DFT results

Pd12AuBi3 (space group P4/mmm)
functional: r²SCAN
hull distance: 0.0 meV atom⁻¹
atomization energy per atom: 3.93 eV atom⁻¹
DOS at EF: 0.27 per eV per atom
bare Sommerfeld coefficient: 10.4 mJ/(mol K²)
mass per unit volume: 12.98 g/cm³
ΔEf with SOC: -0.171 eV atom⁻¹

FeNiP (space group P4/nmm, #129)
functional: r²SCAN
hull distance: 101 meV atom⁻¹
atomization energy per atom: 4.57 eV atom⁻¹
DOS at EF: 0.40 per eV per atom
bare Sommerfeld coefficient: 2.82 mJ/(mol K²)
mass per unit volume: 7.09 g/cm³

Ti2Ni2SnSb (space group R3m, #160)
functional: r²SCAN
hull distance: 13 meV atom⁻¹
atomization energy per atom: 4.66 eV atom⁻¹
DOS at EF: 0.57 per eV per atom
bare Sommerfeld coefficient: 8.10 mJ/(mol K²)
mass per unit volume: 7.31 g/cm³
ΔEf with SOC: -0.580 eV atom⁻¹

AgGaAl5 (space group P4/mmm)
functional: r²SCAN
hull distance: 108 meV atom⁻¹
atomization energy per atom: 3.29 eV atom⁻¹
DOS at EF: 0.41 per eV per atom
bare Sommerfeld coefficient: 6.86 mJ/(mol K²)
mass per unit volume: 4.24 g/cm³

SrRhCu (space group C2/m, #12)
functional: r²SCAN
hull distance: 59 meV atom⁻¹
atomization energy per atom: 3.86 eV atom⁻¹
DOS at EF: 0.56 per eV per atom
bare Sommerfeld coefficient: 3.93 mJ/(mol K²)
mass per unit volume: 6.58 g/cm³

BaPtSn2 (space group Cmcm)
functional: r²SCAN
hull distance: 0.0 meV atom⁻¹
atomization energy per atom: 4.38 eV atom⁻¹
DOS at EF: 0.37 per eV per atom
bare Sommerfeld coefficient: 3.48 mJ/(mol K²)
mass per unit volume: 8.58 g/cm³
ΔEf with SOC: -0.805 eV atom⁻¹

Sc3Rh2Al9 (space group Immm, #71)
functional: r²SCAN
hull distance: 84 meV atom⁻¹
atomization energy per atom: 4.62 eV atom⁻¹
DOS at EF: 0.24 per eV per atom
bare Sommerfeld coefficient: 8.1 mJ/(mol K²)
mass per unit volume: 4.11 g/cm³

Ti6CO2 (space group P-31m, #162)
functional: r²SCAN
hull distance: 53 meV atom⁻¹
atomization energy per atom: 6.14 eV atom⁻¹
DOS at EF: 0.78 per eV per atom
bare Sommerfeld coefficient: 16.56 mJ/(mol K²)
mass per unit volume: 4.94 g/cm³

MgCuAl (space group Cmcm, #63)
functional: r²SCAN
hull distance: 58 meV atom⁻¹
atomization energy per atom: 3.22 eV atom⁻¹
DOS at EF: 0.27 per eV per atom
bare Sommerfeld coefficient: 1.89 mJ/(mol K²)
mass per unit volume: 3.92 g/cm³

Pd6Al2B (space group Fm-3m, #225)
functional: r²SCAN
hull distance: 68 meV atom⁻¹
atomization energy per atom: 4.80 eV atom⁻¹
DOS at EF: 0.38 per eV per atom
bare Sommerfeld coefficient: 8.01 mJ/(mol K²)
mass per unit volume: 9.26 g/cm³

Na3CeCr2Se6 (space group C2/m)
functional: r²SCAN
hull distance: 54 meV atom⁻¹
atomization energy per atom: 3.79 eV atom⁻¹
DOS at EF: 0.27 per eV per atom
bare Sommerfeld coefficient: 7.6 mJ/(mol K²)
mass per unit volume: 4.72 g/cm³

Ti6TaIr5 (space group Immm, #71)
functional: r²SCAN
hull distance: 19 meV atom⁻¹
atomization energy per atom: 6.81 eV atom⁻¹
DOS at EF: 0.45 per eV per atom
bare Sommerfeld coefficient: 12.8 mJ/(mol K²)
mass per unit volume: 13.11 g/cm³
ΔEf with SOC: -0.831 eV atom⁻¹

Mg2Pd3Au4 (space group C2/m, #12)
functional: r²SCAN
hull distance: 45 meV atom⁻¹
atomization energy per atom: 3.72 eV atom⁻¹
DOS at EF: 0.30 per eV per atom
bare Sommerfeld coefficient: 6.39 mJ/(mol K²)
mass per unit volume: 13.04 g/cm³
ΔEf with SOC: -0.461 eV atom⁻¹

Ti6Zn2CN (space group Fm-3m)
functional: r²SCAN
hull distance: 11 meV atom⁻¹
atomization energy per atom: 5.12 eV atom⁻¹
DOS at EF: 0.64 per eV per atom
bare Sommerfeld coefficient: 15.2 mJ/(mol K²)
mass per unit volume: 5.28 g/cm³

Ti2N (space group P-31m, #162)
functional: r²SCAN
hull distance: 66 meV atom⁻¹
atomization energy per atom: 6.11 eV atom⁻¹
DOS at EF: 0.70 per eV per atom
bare Sommerfeld coefficient: 4.95 mJ/(mol K²)
mass per unit volume: 4.99 g/cm³
observed: Ti2N (P42/mnm): density 4.91 g/cm³ (X-ray density)

La4Co2Ni (space group I-42d, #122)
functional: r²SCAN
hull distance: 134 meV atom⁻¹
atomization energy per atom: 4.26 eV atom⁻¹
DOS at EF: 0.33 per eV per atom
bare Sommerfeld coefficient: 5.46 mJ/(mol K²)
mass per unit volume: 7.21 g/cm³

ordered BaIn0.25Ga0.75 (space group Pmm2, #25)
functional: r²SCAN
hull distance: 55 meV atom⁻¹
atomization energy per atom: 2.84 eV atom⁻¹
DOS at EF: 0.82 per eV per atom
bare Sommerfeld coefficient: 3.88 mJ/(mol K²)
mass per unit volume: 4.90 g/cm³

Sc2MnC2 (space group C2/m, #12)
functional: r²SCAN
hull distance: 24 meV atom⁻¹
atomization energy per atom: 5.79 eV atom⁻¹
DOS at EF: 0.29 per eV per atom
bare Sommerfeld coefficient: 3.45 mJ/(mol K²)
mass per unit volume: 4.11 g/cm³

Ti3RhGa2 (space group P4/mmm)
functional: r²SCAN
hull distance: 69 meV atom⁻¹
atomization energy per atom: 4.78 eV atom⁻¹
DOS at EF: 0.67 per eV per atom
bare Sommerfeld coefficient: 9.54 mJ/(mol K²)
mass per unit volume: 6.96 g/cm³

Pt3Cu12Au (space group P4/mmm, #123)
functional: r²SCAN
hull distance: 0.0 meV atom⁻¹
atomization energy per atom: 4.34 eV atom⁻¹
DOS at EF: 0.29 per eV per atom
bare Sommerfeld coefficient: 11.0 mJ/(mol K²)
mass per unit volume: 12.7 g/cm³
ΔEf with SOC: -0.130 eV atom⁻¹

TiVCP (space group P6_3mc, #186)
functional: r²SCAN
hull distance: 0.0 meV atom⁻¹
atomization energy per atom: 6.07 eV atom⁻¹
DOS at EF: 0.21 per eV per atom
bare Sommerfeld coefficient: 2.00 mJ/(mol K²)
mass per unit volume: 5.02 g/cm³

CrSnS2 (space group C2/m, #12)
functional: r²SCAN
hull distance: 39 meV atom⁻¹
atomization energy per atom: 3.90 eV atom⁻¹
DOS at EF: 0.19 per eV per atom
bare Sommerfeld coefficient: 1.76 mJ/(mol K²)
mass per unit volume: 4.67 g/cm³
ΔEf with SOC: -0.732 eV atom⁻¹

Ru5Ir3 (space group Pmm2, #25)
functional: r²SCAN
hull distance: 31 meV atom⁻¹
atomization energy per atom: 6.63 eV atom⁻¹
DOS at EF: 0.80 per eV per atom
bare Sommerfeld coefficient: 14.96 mJ/(mol K²)
mass per unit volume: 16.32 g/cm³
ΔEf with SOC: -0.027 eV atom⁻¹

RhIrGaAl (space group P4mm)
functional: r²SCAN
hull distance: 40 meV atom⁻¹
atomization energy per atom: 5.59 eV atom⁻¹
DOS at EF: 0.31 per eV per atom
bare Sommerfeld coefficient: 2.88 mJ/(mol K²)
mass per unit volume: 12.07 g/cm³
ΔEf with SOC: -0.826 eV atom⁻¹

ScIr6Ga5 (space group Cmmm, #65)
functional: r²SCAN
hull distance: 8 meV atom⁻¹
atomization energy per atom: 5.67 eV atom⁻¹
DOS at EF: 0.30 per eV per atom
bare Sommerfeld coefficient: 8.5 mJ/(mol K²)
mass per unit volume: 15.06 g/cm³
ΔEf with SOC: -0.562 eV atom⁻¹

Ti9Te16 (space group P2/m, #10)
functional: r2SCAN+rVV10
hull distance: 6 meV atom⁻¹
atomization energy per atom: 4.22 eV atom⁻¹
DOS at EF: 0.51 per eV per atom
bare Sommerfeld coefficient: 29.8 mJ/(mol K²)
mass per unit volume: 6.22 g/cm³
ΔEf with SOC: -0.839 eV atom⁻¹

NiRh2PtAl4 (space group R-3m, #166)
functional: r²SCAN
hull distance: 70 meV atom⁻¹
atomization energy per atom: 5.41 eV atom⁻¹
DOS at EF: 0.59 per eV per atom
bare Sommerfeld coefficient: 11.12 mJ/(mol K²)
mass per unit volume: 8.92 g/cm³
ΔEf with SOC: -0.951 eV atom⁻¹

Sc5CoIn2 (space group Pbam, #55)
functional: r²SCAN
hull distance: 69 meV atom⁻¹
atomization energy per atom: 4.07 eV atom⁻¹
DOS at EF: 0.62 per eV per atom
bare Sommerfeld coefficient: 11.60 mJ/(mol K²)
mass per unit volume: 4.96 g/cm³

V4Cr3Al (space group P4/mmm, #123)
functional: r²SCAN
hull distance: 96 meV atom⁻¹
atomization energy per atom: 4.14 eV atom⁻¹
DOS at EF: 0.79 per eV per atom
bare Sommerfeld coefficient: 14.88 mJ/(mol K²)
mass per unit volume: 6.16 g/cm³

La3Mg2Zn (space group P4/mmm, #123)
functional: r²SCAN
hull distance: 3 meV atom⁻¹
atomization energy per atom: 2.97 eV atom⁻¹
DOS at EF: 0.97 per eV per atom
bare Sommerfeld coefficient: 13.74 mJ/(mol K²)
mass per unit volume: 4.94 g/cm³

Ta3InC (space group Cmcm, #63)
functional: r²SCAN
hull distance: 115 meV atom⁻¹
atomization energy per atom: 7.08 eV atom⁻¹
DOS at EF: 0.40 per eV per atom
bare Sommerfeld coefficient: 4.70 mJ/(mol K²)
mass per unit volume: 13.87 g/cm³
ΔEf with SOC: -0.323 eV atom⁻¹

Hg2CdTe2Se (space group Cmc21)
functional: r2SCAN+rVV10
hull distance: 36 meV atom⁻¹
atomization energy per atom: 2.07 eV atom⁻¹
DOS at EF: 0.001 per eV per atom
bare Sommerfeld coefficient: 0.018 mJ/(mol K²)
mass per unit volume: 7.20 g/cm³
ΔEf with SOC: -0.322 eV atom⁻¹